{"compound": "rutile-type SiO2", "method": "r2SCAN", "compression modulus [GPa]": 310, "measured": "bulk modulus 306 GPa (stishovite, adiabatic)"}
{"compound": "Tl3Np2PuSe6", "space_group": "C2/m", "method": "r2SCAN+rVV10", "energy above the hull (EAH) [meV per atom]": 0.0, "cohesive energy [eV atom⁻¹]": 4.45, "ρ [g/cm3]": 8.33}